Compound; Symmetry; Theory; Result
rhombohedral Na₂SrV₂O₇; R32; r²SCAN; "absolute value of eQV_zz/h at the strontium nucleus 29.0 MHz; highest ν_NQR(Sr) 4.83 MHz; vanadium electric field gradient (Vzz) 2.71 ×10²¹ V/m²; η of the EFG at V 0.00; absolute value of eQV_zz/h at the vanadium nucleus 3.41 MHz; highest ν_NQR(V) 0.731 MHz"
LaCu2In5; Immm; r²SCAN; "absolute value of eQV_zz/h at the copper nucleus 4.49 MHz; highest ν_NQR(Cu) 2.33 MHz"
orthorhombic SrGa; Cmcm; r²SCAN; "absolute value of eQV_zz/h at the gallium nucleus 13.9 MHz; highest ν_NQR(Ga) 6.95 MHz"
trigonal LaInIrO₆; P-31c; r²SCAN; "absolute value of eQV_zz/h at the indium nucleus 114 MHz; highest ν_NQR(In) 18.9 MHz; oxygen electric field gradient (Vzz) 6.91 ×10²¹ V/m²; η of the EFG at O 0.35; absolute value of eQV_zz/h at the oxygen nucleus 4.28 MHz; highest ν_NQR(O) 1.25 MHz"
rhombohedral TaNb₂VTe₈; R3m; r2SCAN+rVV10; "absolute value of eQV_zz/h at the vanadium nucleus 7.37 MHz; highest ν_NQR(V) 1.58 MHz"
LaCu4Ge2; Cmmm; r²SCAN; "absolute value of eQV_zz/h at the germanium nucleus 48.6 MHz; highest ν_NQR(Ge) 8.10 MHz"
trigonal BaTaTeO₆; P-31c; r²SCAN; "absolute value of eQV_zz/h at the tantalum nucleus 119 MHz; highest ν_NQR(Ta) 25.5 MHz; tellurium electric field gradient (Vzz) 0.38 ×10²¹ V/m²; η of the EFG at Te 0.00; oxygen electric field gradient (Vzz) 7.64 ×10²¹ V/m²; η of the EFG at O 0.17"
tetragonal SrCa₂Au₂; P4/mbm; r²SCAN; "absolute value of eQV_zz/h at the calcium nucleus 1.85 MHz; highest ν_NQR(Ca) 0.390 MHz"
NaLiHfCl6; P-31c; r2SCAN+rVV10; "absolute value of eQV_zz/h at the lithium nucleus 0.0065 MHz; highest ν_NQR(Li) 0.0032 MHz; hafnium electric field gradient (Vzz) 0.35 ×10²¹ V/m²; η of the EFG at Hf 0.00; absolute value of eQV_zz/h at the hafnium nucleus 28.2 MHz; highest ν_NQR(Hf) 6.05 MHz"
tetragonal Ca₂EuSbBr₃; P4/mmm; r2SCAN+rVV10; "absolute value of eQV_zz/h at the europium nucleus 362 MHz; highest ν_NQR(Eu) 109 MHz; antimony electric field gradient (Vzz) -3.75 ×10²¹ V/m²; η of the EFG at Sb 0.00; absolute value of eQV_zz/h at the antimony nucleus 49.2 MHz; highest ν_NQR(Sb) 14.8 MHz"
LaNi2In2; C2/m; r²SCAN; "absolute value of eQV_zz/h at the nickel nucleus 28.5 MHz; highest ν_NQR(Ni) 14.8 MHz; indium electric field gradient (Vzz) -11.6 ×10²¹ V/m²; η of the EFG at In 0.46; absolute value of eQV_zz/h at the indium nucleus 217 MHz; highest ν_NQR(In) 35.6 MHz"
tetragonal CaMg₂BiN; P4/mmm; r²SCAN; "absolute value of eQV_zz/h at the magnesium nucleus 19.3 MHz; highest ν_NQR(Mg) 5.77 MHz; bismuth electric field gradient (Vzz) 43.0 ×10²¹ V/m²; η of the EFG at Bi 0.00; absolute value of eQV_zz/h at the bismuth nucleus 438 MHz; highest ν_NQR(Bi) 73.1 MHz"
hexagonal Ta₆NiGa₂; P-62m; r²SCAN; "absolute value of eQV_zz/h at the gallium nucleus 22.7 MHz; highest ν_NQR(Ga) 11.4 MHz"
orthorhombic MnRh₅B₂; Immm; r²SCAN; "absolute value of eQV_zz/h at the boron nucleus 0.405 MHz; highest ν_NQR(B) 0.204 MHz"
wesselsite (SrCuSi₄O₁₀); -; r2SCAN+U; "absolute value of eQV_zz/h at the copper nucleus 42.8 MHz; highest ν_NQR(Cu) 21.4 MHz; silicon electric field gradient (Vzz) -3.10 ×10²¹ V/m²; η of the EFG at Si 0.29"
Li2BaMnV2O8; P-3; r2SCAN+U; "absolute value of eQV_zz/h at the barium nucleus 46.8 MHz; highest ν_NQR(Ba) 23.4 MHz; manganese electric field gradient (Vzz) -1.37 ×10²¹ V/m²; η of the EFG at Mn 0.00; absolute value of eQV_zz/h at the manganese nucleus 10.9 MHz; highest ν_NQR(Mn) 3.28 MHz"
hexagonal CsRbY₂S₄; P-6m2; r2SCAN+rVV10; "absolute value of eQV_zz/h at the rubidium nucleus 23.3 MHz; highest ν_NQR(Rb) 11.7 MHz; yttrium electric field gradient (Vzz) 2.24 ×10²¹ V/m²; η of the EFG at Y 0.00"
rhombohedral KCu(CO₃)₂; R-3; r²SCAN; "absolute value of eQV_zz/h at the copper nucleus 2.21 MHz; highest ν_NQR(Cu) 1.11 MHz; carbon electric field gradient (Vzz) 2.89 ×10²¹ V/m²; η of the EFG at C 0.00; oxygen electric field gradient (Vzz) 11.7 ×10²¹ V/m²; η of the EFG at O 0.84"
triclinic C₂₀H₂₂B₂N₂O₁₄; P-1; r2SCAN+rVV10; "absolute value of eQV_zz/h at the nitrogen nucleus 1.10 MHz; highest ν_NQR(N) 1.05 MHz"
BaZn2O3; Immm; r²SCAN; "absolute value of eQV_zz/h at the zinc nucleus 4.27 MHz; highest ν_NQR(Zn) 1.28 MHz"
tetragonal V₃Cr₂Ni; P4/mmm; r²SCAN; "absolute value of eQV_zz/h at the nickel nucleus 6.02 MHz; highest ν_NQR(Ni) 3.01 MHz"
monoclinic La₂N₂Se; C2/c; r²SCAN; "absolute value of eQV_zz/h at the nitrogen nucleus 2.53 MHz; highest ν_NQR(N) 2.04 MHz; selenium electric field gradient (Vzz) -3.27 ×10²¹ V/m²; η of the EFG at Se 0.31"
orthorhombic SrCaCuGe₂Si; Fmmm; r²SCAN; "absolute value of eQV_zz/h at the calcium nucleus 0.222 MHz; highest ν_NQR(Ca) 0.047 MHz; copper electric field gradient (Vzz) 4.55 ×10²¹ V/m²; η of the EFG at Cu 0.20; absolute value of eQV_zz/h at the copper nucleus 24.2 MHz; highest ν_NQR(Cu) 12.2 MHz"
orthorhombic KLaMnTe₃; Cmcm; r2SCAN+rVV10; "absolute value of eQV_zz/h at the lanthanum nucleus 27.4 MHz; highest ν_NQR(La) 5.86 MHz; manganese electric field gradient (Vzz) -2.51 ×10²¹ V/m²; η of the EFG at Mn 0.10; absolute value of eQV_zz/h at the manganese nucleus 20.1 MHz; highest ν_NQR(Mn) 6.01 MHz"